DFT results

Task: estimate the Boltzmann equation in r²SCAN, with Si's mass set to 106.4 result for Ca4 O6 Si1 (No. 167) (temperature: 300, mass of: Si, mass: 106.4).
Answer: off-diagonal share of the phonon thermal conductivity at 300 K from r2SCAN Boltzmann transport with one atomic species assigned a different mass 10.32 %, r2SCAN BTE 4ph share of heat-carrying phonon scattering at T = 300 K with mass substitution on one element 4.3 %, mean free path Λ<sub>50</sub> at which the normalized cumulative κ<sub>lat</sub> reaches 0.5 (r²SCAN BTE, one element's mass modified, T = 300 K) 27.1 nm, κ<sub>L</sub> along a at 300 K (BTE, r2SCAN, one element's mass modified) 5.06 W/m·K, κ<sub>l</sub>,b (300 K, BTE, r2SCAN, mass substitution on one element) 5.06 W/m·K and κ<sub>ph</sub> ∥ c (300 K, phonon BTE, DFT-r2SCAN, modified mass for one element) 6.15 W/m·K

Q: What does Boltzmann equation in r²SCAN, with Mg's mass set to 65.4 give for MgBe2S3 (Cmc21) (temperature: 300, mass of: Mg, mass: 65.4)?
A: The off-diagonal share of the phonon thermal conductivity at 300 K from r2SCAN Boltzmann transport with one atomic species assigned a different mass is 1.28 %, the r2SCAN BTE 4ph share of heat-carrying phonon scattering at T = 300 K with mass substitution on one element is 5.7 %, the mean free path Λ<sub>50</sub> at which the normalized cumulative κ<sub>lat</sub> reaches 0.5 (r²SCAN BTE, one element's mass modified, T = 300 K) is 279.9 nm, the κ<sub>L</sub> along a at 300 K (BTE, r2SCAN, one element's mass modified) is 14.94 W/m·K, the κ<sub>l</sub>,b (300 K, BTE, r2SCAN, mass substitution on one element) is 16.53 W/m·K and the κ<sub>ph</sub> ∥ c (300 K, phonon BTE, DFT-r2SCAN, modified mass for one element) is 17.73 W/m·K.

Task: estimate the Boltzmann equation in r²SCAN, with Hf's mass set to 72.6 result for Hf1 N2 Zn1 (No. 156) (temperature: 300, mass of: Hf, mass: 72.6).
Answer: off-diagonal share of the phonon thermal conductivity at 300 K from r2SCAN Boltzmann transport with one atomic species assigned a different mass 2.66 %, r2SCAN BTE 4ph share of heat-carrying phonon scattering at T = 300 K with mass substitution on one element 9.4 %, mean free path Λ<sub>50</sub> at which the normalized cumulative κ<sub>lat</sub> reaches 0.5 (r²SCAN BTE, one element's mass modified, T = 300 K) 18.6 nm, κ<sub>L</sub> along a at 300 K (BTE, r2SCAN, one element's mass modified) 9.40 W/m·K, κ<sub>l</sub>,b (300 K, BTE, r2SCAN, mass substitution on one element) 9.40 W/m·K and κ<sub>ph</sub> ∥ c (300 K, phonon BTE, DFT-r2SCAN, modified mass for one element) 7.67 W/m·K